- zinc metasilicate [Cmcm, no. 63]: r²SCAN volume of the unit cell (20 atoms) 167.6 Å³
- Ti8N5 [R-3m]: r²SCAN cell volume (hexagonal axes, 39 atoms) 447.7 Å³